LuSbTe (P4/nmm) by DFT-PBEsol → volume 26 Å³/atom
orthorhombic GeSi5 (Imm2) by PET-MAD-S 1.6 (machine-learned potential) → volume 21 Å³/atom
monoclinic HfTe3 (P21/m) by r2SCAN+rVV10 → net magnetic moment 0.0 μB/atom
Mn2RuBr7 (C2/m) by r2SCAN+U+rVV10 → density 4.72 g/cm³, energy above competing phases 31 meV/atom